When HoAuGe in P63mc, no. 186 is calculated with DFT-r2SCAN, the N(E_F) with SOC is 0.11 per eV per atom.

When AlPSe3 in C2/m, no. 12 is calculated with r²SCAN+rVV10, the theoretical band gap E_g is 0.88 eV.

We ran r²SCAN+rVV10 with HSE06 band edges on 1L-MoSSe/1L-PtTeS (remark: this method failed a lab check: barrier for holes) and found that its valence band offset (PtTeS relative to MoSSe) is -0.739 eV.

We ran DFT-r2SCAN on Ba6Rh2Pd in P-31m, no. 162 and found that its V_zz(Ba) is -6.31 ×10²¹ V/m², its (V_xx − V_yy)/V_zz at the Ba site is 1, its absolute value of the nuclear quadrupole coupling constant of barium is 36.0 MHz, its position of the highest-frequency peak in the barium NQR spectrum is 20.8 MHz, its V_zz(Rh) is -1.59 ×10²¹ V/m² and its (V_xx − V_yy)/V_zz at the Rh site is 0.00.